Computed values

* V5GaB2 (space group I4/mcm, no. 140): r2SCAN imaginary part of the dielectric constant due to interband transitions at 0.5 eV 76, imaginary part of the dielectric constant due to interband transitions at 0.75 eV 46, imaginary part of the dielectric constant due to interband transitions at 1 eV 35, imaginary part of the dielectric constant due to interband transitions at 1.25 eV 34, imaginary part of the dielectric constant due to interband transitions at 1.5 eV 30, imaginary part of the dielectric constant due to interband transitions at 2 eV 22
* Hf2Pd2Zn3 (space group C2/m, no. 12): r2SCAN imaginary part of the dielectric constant due to interband transitions at 3 eV 9.8, imaginary part of the dielectric constant due to interband transitions at 5 eV 8.9
* Mg2AgSn (space group P21/m): r2SCAN imaginary part of the dielectric constant due to interband transitions at 3 eV 17, imaginary part of the dielectric constant due to interband transitions at 5 eV 2.6
* Mg2Hf4Zr (space group Cmmm): r2SCAN imaginary part of the dielectric constant due to interband transitions at 3 eV 12, imaginary part of the dielectric constant due to interband transitions at 5 eV 6.8
* Y6Ga2S3 (space group C2/m): r2SCAN imaginary part of the dielectric constant due to interband transitions at 3 eV 7.1, imaginary part of the dielectric constant due to interband transitions at 5 eV 6.0
* Rh3PtSn2 (space group Pmc21, no. 26): r2SCAN imaginary part of the dielectric constant due to interband transitions at 0.5 eV 67, imaginary part of the dielectric constant due to interband transitions at 0.75 eV 47, imaginary part of the dielectric constant due to interband transitions at 1 eV 36, imaginary part of the dielectric constant due to interband transitions at 1.25 eV 43, imaginary part of the dielectric constant due to interband transitions at 1.5 eV 31, imaginary part of the dielectric constant due to interband transitions at 2 eV 20
* Ni9Ga2Ge (space group P4/mmm): r2SCAN imaginary part of the dielectric constant due to interband transitions at 3 eV 8.7, imaginary part of the dielectric constant due to interband transitions at 5 eV 7.6
* La2Pd2Al (space group C2/c, no. 15): r2SCAN imaginary part of the dielectric constant due to interband transitions at 0.5 eV 75, imaginary part of the dielectric constant due to interband transitions at 0.75 eV 55, imaginary part of the dielectric constant due to interband transitions at 1 eV 42, imaginary part of the dielectric constant due to interband transitions at 1.25 eV 34, imaginary part of the dielectric constant due to interband transitions at 1.5 eV 28, imaginary part of the dielectric constant due to interband transitions at 2 eV 16
* ScRhPtSn (space group F-43m, no. 216): r2SCAN imaginary part of the dielectric constant due to interband transitions at 0.5 eV 25, imaginary part of the dielectric constant due to interband transitions at 0.75 eV 19, imaginary part of the dielectric constant due to interband transitions at 1 eV 23, imaginary part of the dielectric constant due to interband transitions at 1.25 eV 20, imaginary part of the dielectric constant due to interband transitions at 1.5 eV 13, imaginary part of the dielectric constant due to interband transitions at 2 eV 10
* ScNbRu2 (space group P4/mmm, no. 123): r2SCAN imaginary part of the dielectric constant due to interband transitions at 3 eV 27, imaginary part of the dielectric constant due to interband transitions at 5 eV 15
* BaIrIn3 (space group I4mm): r2SCAN imaginary part of the dielectric constant due to interband transitions at 3 eV 11, imaginary part of the dielectric constant due to interband transitions at 5 eV 7.1
* Mg4PdGa2 (space group Cmmm): r2SCAN imaginary part of the dielectric constant due to interband transitions at 0.5 eV 37, imaginary part of the dielectric constant due to interband transitions at 0.75 eV 35, imaginary part of the dielectric constant due to interband transitions at 1 eV 40, imaginary part of the dielectric constant due to interband transitions at 1.25 eV 42, imaginary part of the dielectric constant due to interband transitions at 1.5 eV 33, imaginary part of the dielectric constant due to interband transitions at 2 eV 17
* Ta5Ga2As (space group Fmmm): r2SCAN imaginary part of the dielectric constant due to interband transitions at 0.5 eV 65, imaginary part of the dielectric constant due to interband transitions at 0.75 eV 44, imaginary part of the dielectric constant due to interband transitions at 1 eV 33, imaginary part of the dielectric constant due to interband transitions at 1.25 eV 27, imaginary part of the dielectric constant due to interband transitions at 1.5 eV 28, imaginary part of the dielectric constant due to interband transitions at 2 eV 23
* Hf4Cu2Zn5 (space group P2/m, no. 10): r2SCAN imaginary part of the dielectric constant due to interband transitions at 0.5 eV 95, imaginary part of the dielectric constant due to interband transitions at 0.75 eV 66, imaginary part of the dielectric constant due to interband transitions at 1 eV 40, imaginary part of the dielectric constant due to interband transitions at 1.25 eV 28, imaginary part of the dielectric constant due to interband transitions at 1.5 eV 25, imaginary part of the dielectric constant due to interband transitions at 2 eV 17
* SrCuZn2 (space group R3m, no. 160): r2SCAN imaginary part of the dielectric constant due to interband transitions at 3 eV 3.3, imaginary part of the dielectric constant due to interband transitions at 5 eV 4.6
* Ba2AgZn5 (space group Cmcm, no. 63): r2SCAN imaginary part of the dielectric constant due to interband transitions at 3 eV 8.8, imaginary part of the dielectric constant due to interband transitions at 5 eV 3.4
* Ba2Zn6In (space group P-3m1, no. 164): r2SCAN imaginary part of the dielectric constant due to interband transitions at 3 eV 9.6, imaginary part of the dielectric constant due to interband transitions at 5 eV 3.0
* AuIn3Sn2S8 (space group R3m, no. 160): r2SCAN imaginary part of the dielectric constant due to interband transitions at 3 eV 5.5, imaginary part of the dielectric constant due to interband transitions at 5 eV 9.5
* Sc5RuPt4 (space group P4/mmm, no. 123): r2SCAN imaginary part of the dielectric constant due to interband transitions at 0.5 eV 58, imaginary part of the dielectric constant due to interband transitions at 0.75 eV 39, imaginary part of the dielectric constant due to interband transitions at 1 eV 22, imaginary part of the dielectric constant due to interband transitions at 1.25 eV 18, imaginary part of the dielectric constant due to interband transitions at 1.5 eV 13, imaginary part of the dielectric constant due to interband transitions at 2 eV 7.9
* Ti2CSe (space group P63/mmc, no. 194): r2SCAN imaginary part of the dielectric constant due to interband transitions at 0.5 eV 58, imaginary part of the dielectric constant due to interband transitions at 0.75 eV 46, imaginary part of the dielectric constant due to interband transitions at 1 eV 37, imaginary part of the dielectric constant due to interband transitions at 1.25 eV 28, imaginary part of the dielectric constant due to interband transitions at 1.5 eV 17, imaginary part of the dielectric constant due to interband transitions at 2 eV 13
* Y3Mg3RhPtCu (space group P-6): r2SCAN imaginary part of the dielectric constant due to interband transitions at 3 eV 11, imaginary part of the dielectric constant due to interband transitions at 5 eV 4.6
* CuAu4Ga2 (space group R-3m, no. 166): r2SCAN imaginary part of the dielectric constant due to interband transitions at 0.5 eV 127, imaginary part of the dielectric constant due to interband transitions at 0.75 eV 64, imaginary part of the dielectric constant due to interband transitions at 1 eV 32, imaginary part of the dielectric constant due to interband transitions at 1.25 eV 16, imaginary part of the dielectric constant due to interband transitions at 1.5 eV 8.9, imaginary part of the dielectric constant due to interband transitions at 2 eV 5.2
* Ca5In (space group P4/mmm, no. 123): r2SCAN imaginary part of the dielectric constant due to interband transitions at 0.5 eV 120, imaginary part of the dielectric constant due to interband transitions at 0.75 eV 37, imaginary part of the dielectric constant due to interband transitions at 1 eV 20, imaginary part of the dielectric constant due to interband transitions at 1.25 eV 13, imaginary part of the dielectric constant due to interband transitions at 1.5 eV 7.1, imaginary part of the dielectric constant due to interband transitions at 2 eV 4.1
* Y2BiAs (space group P63/mmc, no. 194): r2SCAN+rVV10 imaginary part of the dielectric constant due to interband transitions at 0.5 eV 5.7, imaginary part of the dielectric constant due to interband transitions at 0.75 eV 13, imaginary part of the dielectric constant due to interband transitions at 1 eV 12, imaginary part of the dielectric constant due to interband transitions at 1.25 eV 8.1, imaginary part of the dielectric constant due to interband transitions at 1.5 eV 7.3, imaginary part of the dielectric constant due to interband transitions at 2 eV 10